1. tetragonal BaMg2GaSi (barium magnesium gallium silicide) in I4mm: r2SCAN meta-GGA silicon electric field gradient (Vzz) 1.94 ×10²¹ V/m², silicon electric field gradient (EFG) asymmetry parameter 0.00
2. tetragonal Nb5Pd4P4 (niobium palladium phosphide) in I4/m: r2SCAN meta-GGA phosphorus electric field gradient (Vzz) 1.35 ×10²¹ V/m², phosphorus electric field gradient (EFG) asymmetry parameter 0.78
3. monoclinic Nb1 O9 Te3 in Cc: r2SCAN meta-GGA niobium electric field gradient (Vzz) -5.20 ×10²¹ V/m², niobium electric field gradient (EFG) asymmetry parameter 0.22, unsigned quadrupole coupling constant (QCC) of Nb 40.2 MHz, highest nuclear quadrupole resonance frequency of niobium 6.68 MHz
4. tetragonal GaBi (gallium bismide) in P4/nmm: r²SCAN+rVV10 gallium electric field gradient (Vzz) -3.38 ×10²¹ V/m², gallium electric field gradient (EFG) asymmetry parameter 0.00, unsigned quadrupole coupling constant (QCC) of Ga 14.0 MHz, highest nuclear quadrupole resonance frequency of gallium 6.98 MHz, bismuth electric field gradient (Vzz) -5.18 ×10²¹ V/m², bismuth electric field gradient (EFG) asymmetry parameter 0.00
5. Zr3Mn in Cmcm: r2SCAN meta-GGA manganese electric field gradient (Vzz) 4.98 ×10²¹ V/m², manganese electric field gradient (EFG) asymmetry parameter 0.09, unsigned quadrupole coupling constant (QCC) of Mn 39.8 MHz, highest nuclear quadrupole resonance frequency of manganese 11.9 MHz
6. tetragonal Y-Ru-Ga compound YRu2Ga2 in I4/mmm: r2SCAN meta-GGA yttrium electric field gradient (Vzz) 2.84 ×10²¹ V/m², yttrium electric field gradient (EFG) asymmetry parameter 0.00
7. trigonal BaPbCdBr6 (barium lead cadmium bromide) in P-31c: r²SCAN+rVV10 cadmium electric field gradient (Vzz) -0.43 ×10²¹ V/m², cadmium electric field gradient (EFG) asymmetry parameter 0.00, bromine electric field gradient (Vzz) -14.8 ×10²¹ V/m², bromine electric field gradient (EFG) asymmetry parameter 0.42, unsigned quadrupole coupling constant (QCC) of Br 111 MHz, highest nuclear quadrupole resonance frequency of bromine 57.0 MHz
8. monoclinic C16H21NO2 in P2_1: r²SCAN+rVV10 nitrogen electric field gradient (Vzz) -12.1 ×10²¹ V/m², nitrogen electric field gradient (EFG) asymmetry parameter 0.10, unsigned quadrupole coupling constant (QCC) of N 5.97 MHz, highest nuclear quadrupole resonance frequency of nitrogen 4.62 MHz
9. monoclinic SrLaY2S4 (strontium lanthanum yttrium sulfide) in P2/m: r2SCAN meta-GGA strontium electric field gradient (Vzz) -1.32 ×10²¹ V/m², strontium electric field gradient (EFG) asymmetry parameter 0.48, unsigned quadrupole coupling constant (QCC) of Sr 9.75 MHz, highest nuclear quadrupole resonance frequency of strontium 1.59 MHz, lanthanum electric field gradient (Vzz) -2.68 ×10²¹ V/m², lanthanum electric field gradient (EFG) asymmetry parameter 0.30
10. Y2RhPt5 in Pbam: r2SCAN meta-GGA yttrium electric field gradient (Vzz) -0.61 ×10²¹ V/m², yttrium electric field gradient (EFG) asymmetry parameter 0.13, rhodium electric field gradient (EFG) asymmetry parameter 0.07
11. orthorhombic Ge1 Li1 Nb1 O5 in Pnma: r2SCAN meta-GGA lithium electric field gradient (Vzz) -0.154 ×10²¹ V/m², lithium electric field gradient (EFG) asymmetry parameter 0.44, unsigned quadrupole coupling constant (QCC) of Li 0.149 MHz, highest nuclear quadrupole resonance frequency of lithium 0.077 MHz, germanium electric field gradient (Vzz) 2.63 ×10²¹ V/m², germanium electric field gradient (EFG) asymmetry parameter 0.09
12. trigonal Ac1 Au1 H1 Sb1 in P3m1: r2SCAN meta-GGA hydrogen electric field gradient (Vzz) 0.36 ×10²¹ V/m², hydrogen electric field gradient (EFG) asymmetry parameter 0.00, unsigned quadrupole coupling constant (QCC) of H 0.025 MHz, highest nuclear quadrupole resonance frequency of hydrogen 0.019 MHz
13. AgTi(SO4)2 in C2/m: r²SCAN+U silver electric field gradient (Vzz) -6.48 ×10²¹ V/m², silver electric field gradient (EFG) asymmetry parameter 0.60, titanium electric field gradient (Vzz) -9.07 ×10²¹ V/m², titanium electric field gradient (EFG) asymmetry parameter 0.13, unsigned quadrupole coupling constant (QCC) of Ti 54.2 MHz, highest nuclear quadrupole resonance frequency of titanium 11.6 MHz
14. orthorhombic Ca-In compound CaIn5 in Cmmm: r2SCAN meta-GGA calcium electric field gradient (Vzz) 0.23 ×10²¹ V/m², calcium electric field gradient (EFG) asymmetry parameter 0.96, unsigned quadrupole coupling constant (QCC) of Ca 0.224 MHz, highest nuclear quadrupole resonance frequency of calcium 0.043 MHz
15. orthorhombic Sr-Cu-In compound Sr2CuIn3 in Fmmm: r2SCAN meta-GGA copper electric field gradient (Vzz) 5.49 ×10²¹ V/m², copper electric field gradient (EFG) asymmetry parameter 0.01, unsigned quadrupole coupling constant (QCC) of Cu 29.2 MHz, highest nuclear quadrupole resonance frequency of copper 14.6 MHz
16. monoclinic Pt-Ga-Bi compound Pt2GaBi in P2_1/m: r2SCAN meta-GGA gallium electric field gradient (Vzz) -6.82 ×10²¹ V/m², gallium electric field gradient (EFG) asymmetry parameter 0.58, unsigned quadrupole coupling constant (QCC) of Ga 28.2 MHz, highest nuclear quadrupole resonance frequency of gallium 14.9 MHz, bismuth electric field gradient (Vzz) -2.43 ×10²¹ V/m²
17. rhombohedral Ca2AcBiO6 (calcium actinium bismuth oxide) in R3: r2SCAN meta-GGA bismuth electric field gradient (Vzz) 1.76 ×10²¹ V/m², bismuth electric field gradient (EFG) asymmetry parameter 0.00, unsigned quadrupole coupling constant (QCC) of Bi 18.0 MHz, highest nuclear quadrupole resonance frequency of bismuth 3.00 MHz, actinium electric field gradient (Vzz) 23.6 ×10²¹ V/m², actinium electric field gradient (EFG) asymmetry parameter 0.00
18. tetragonal Cd1 In2 Po4 in I-4: r²SCAN+rVV10 cadmium electric field gradient (Vzz) -1.03 ×10²¹ V/m², cadmium electric field gradient (EFG) asymmetry parameter 0.00, polonium electric field gradient (Vzz) -44.2 ×10²¹ V/m², polonium electric field gradient (EFG) asymmetry parameter 0.56
19. orthorhombic Ba2WO5 (barium tungsten oxide) in Pnma: r2SCAN meta-GGA tungsten electric field gradient (Vzz) -22.0 ×10²¹ V/m², tungsten electric field gradient (EFG) asymmetry parameter 0.44
20. monoclinic Y-In-Al compound Y3InAl3 in C2/m: r2SCAN meta-GGA indium electric field gradient (Vzz) 6.45 ×10²¹ V/m², unsigned quadrupole coupling constant (QCC) of In 120 MHz, highest nuclear quadrupole resonance frequency of indium 19.8 MHz
21. La2PdPtGe4 in Amm2: r2SCAN meta-GGA palladium electric field gradient (Vzz) -2.06 ×10²¹ V/m², palladium electric field gradient (EFG) asymmetry parameter 0.12, unsigned quadrupole coupling constant (QCC) of Pd 32.9 MHz, highest nuclear quadrupole resonance frequency of palladium 9.85 MHz
22. TiP-type hafnium monophosphide: r2SCAN meta-GGA hafnium electric field gradient (Vzz) -8.25 ×10²¹ V/m², hafnium electric field gradient (EFG) asymmetry parameter 0.00, unsigned quadrupole coupling constant (QCC) of Hf 672 MHz, highest nuclear quadrupole resonance frequency of hafnium 144 MHz
23. tetragonal Ba2 F1 In1 O3 in P4/nmm: r2SCAN meta-GGA indium electric field gradient (Vzz) 7.56 ×10²¹ V/m², indium electric field gradient (EFG) asymmetry parameter 0.00, unsigned quadrupole coupling constant (QCC) of In 141 MHz, highest nuclear quadrupole resonance frequency of indium 23.5 MHz, fluorine electric field gradient (Vzz) 0.022 ×10²¹ V/m², fluorine electric field gradient (EFG) asymmetry parameter 0.00
24. cubic Tm-Be compound TmBe13 in Fm-3c: r2SCAN meta-GGA thulium electric field gradient (Vzz) 0.00 ×10²¹ V/m²